First-principles data

formula, space group, system, theory, remark, result
amorphous HfO2, -, "Lu on Hf's site, mean over sites", HSE, this method missed its lab check; a learned potential made the glass; only 1 of 6 sites gave a value, E_vert(-1→0) referenced to the valence band maximum 0.04 eV; vertical CTL (-1 → 0) depth from the CBM 5.39 eV
Sc3PTe2, C2/c, -, r²SCAN, -, lightness (L*) 59; CIELAB red-green coordinate a* -2; b* -7; chroma (C*_ab) 8
tetragonal K₄Mg₃H₁₀, I4/mmm, -, r²SCAN, -, K_0 30 GPa
tetragonal BaSr₂GaO₄F, I4/mcm, "vacant gallium site, in the growth that favours it most", r²SCAN with HSE06 band edges, -, formation energy at the VBM for charge state +3 0.21 eV; formation energy at the VBM for charge state +2 0.78 eV; formation energy at the VBM for charge state +1 2.08 eV; formation energy at the VBM for charge state 0 3.64 eV; formation energy at the VBM for charge state -1 5.48 eV; formation energy at the VBM for charge state -2 7.36 eV
triclinic AgBiP₂S₆, P1̄, (011̄)-oriented surface, r²SCAN+rVV10, -, valence band maximum below the vacuum level 6.06 eV
ThRu2Si2, I4/mmm, -, r²SCAN, -, root-mean-square displacement of Th along one axis at 298 K 0.071 Å; root-mean-square displacement of Ru along one axis at 298 K 0.058 Å; root-mean-square displacement of Si along one axis at 298 K 0.066 Å
KCu4AsS4, P21, "As on Cu's site, site 2a at 0.42 0.12 0.87", r²SCAN with HSE06 band edges, -, acceptor ionization energy (0/-) 1.39 eV; (0/-) charge transition level below the CBM 0.85 eV; (-/2-) charge transition level above the VBM 1.54 eV; (-/2-) charge transition level below the CBM 0.70 eV
monoclinic Nb₂VTe₄, C2/m, -, r²SCAN, -, number of 5p electrons per tellurium atom in filled states 4.3; band center ε_5p − E_F of occupied Te states -3.49 eV
orthorhombic Ba₃CaSn₃, Cmcm, -, r²SCAN, -, calcium electric field gradient (V_zz) 6.62 ×10²¹ V/m²; η_Q(Ca) 0.04; absolute value of the nuclear quadrupole coupling constant of calcium 6.53 MHz; highest Ca NQR frequency 1.40 MHz
monoclinic ordered In₀.₂₅Al₀.₇₅N, Cm, -, r²SCAN, -, average In vibrational frequency ω_av 180 cm^-1; average Al vibrational frequency ω_av 412 cm^-1; average N vibrational frequency ω_av 590 cm^-1
triclinic In₂CrCl₂F₂, P1̄, -, HSE, -, highest Cr on-site moment magnitude within atom-centered spheres 3.08 μB
orthorhombic La₂Ru₂Ir₃B₄, Fmmm, -, r²SCAN, -, ħω_p 3.13 eV; RMS Fermi velocity 3.05 ×10⁵ m/s; λ × ρ_0 18.0 ×10⁻¹⁶ Ω m²; minimum plasma frequency 2.68 eV; highest plasma frequency ω_p in any direction 3.44 eV; ρλ product along the best axis 15.3 ×10⁻¹⁶ Ω m²
TmOs2Si2, I4/mmm, -, r²SCAN, -, (ρλ)_max (worst transport axis) 13.6 ×10⁻¹⁶ Ω m²
hexagonal BaBe₂(BO₃)F₃, P6₃, -, r²SCAN, -, density of states effective mass for electrons 0.63 m_0; effective density of states in the conduction band at 300 K 1.3e+19 cm⁻³; energy separation to the next conduction band 0.87 eV; hole mass 5.0 m_0; density of states effective mass of holes 8.2 m_0; valence band effective density of states N_v at 300 K 5.9e+20 cm⁻³
tetragonal FePdO₄, I4₁md, -, HSE, -, calculated single-spin-channel band gap 1.67 eV
LaYO3, Imma, -, GGA-PBEsol, -, lowest zone-center optical phonon frequency (negative if imaginary) -70.51 cm^-1
tetragonal CuMnFeO₄, P4₁22, -, r²SCAN+U, -, distance between the nearest manganese and oxygen atoms 1.94 Å; distance between the nearest copper and oxygen atoms 1.99 Å; distance between the nearest iron and oxygen atoms 2.03 Å
tetragonal ordered In₀.₇₅Al₀.₂₅P, I4̄2m, -, r²SCAN, -, cell volume per atom 24.3 Å³ per atom
corundum (Al₂O₃), -, pair made of a nitrogen substitutional on oxygen and a carbon substitutional on oxygen, HSE, another spin is within 0.1 eV, M_tot (q = +1) 2 μB
C11H10N2O, Cc, -, r²SCAN+rVV10, -, single-crystal elastic constant C44 4.0 GPa; single-crystal elastic constant C55 3.1 GPa; single-crystal elastic constant C66 11.6 GPa; single-crystal elastic constant C15 -3.2 GPa; single-crystal elastic constant C25 -1.0 GPa; single-crystal elastic constant C35 0.0 GPa
tetragonal YPt₂Ag, P4/mmm, -, r²SCAN, -, formation energy from the elements -0.85 eV/atom
Mn3NbO8, Cc, -, r²SCAN+U, -, niobium electric field gradient (V_zz) -11.2 ×10²¹ V/m²; η_Q(Nb) 0.10; absolute value of the nuclear quadrupole coupling constant of niobium 86.4 MHz; highest Nb NQR frequency 14.4 MHz
HfZrNb2Si2, I4mm, -, HSE, -, formation energy from the elements -0.83 eV/atom
tetragonal Cs₄U(SCN)₈, P4/n, -, r²SCAN+rVV10, -, G-modulus 4.4 GPa; elastic modulus 11.6 GPa; Poisson's ratio σ 0.31; mass density 2.68 g/cm^3; B 10.3 GPa; universal elastic anisotropy (A_U) 0.42